Simulation summary

the study of a defect (r2SCAN, along one configuration coordinate) predicts that a calcium atom occupying a lanthanum lattice site in MgLa2O4 (space group Cmce) has a defect's Huang-Rhys factor of 24.7 and a room-temperature width of the acceptor's emission band of 0.70 eV.